Computed values

| formula | symmetry | expt. | functional | compression modulus [GPa] |
|---|---|---|---|---|
| B4 C1 | #8 | B4 C1 (R-3m): bulk modulus = 240 GPa (ceramic, 298 K, sample density 2514 kg/m3, ultrasonic) | vdW-DF3-opt2 | 241 |
| Hf2TaRh3Zn6 | Cmm2 | - | PET-MAD-S 1.6 (machine-learned potential) | 128 |
| Mg1 Sn2 Y1 | #123 | - | r²SCAN | 60 |
| Ca2Ni4InAs3 | P-4m2 | - | r²SCAN | 104 |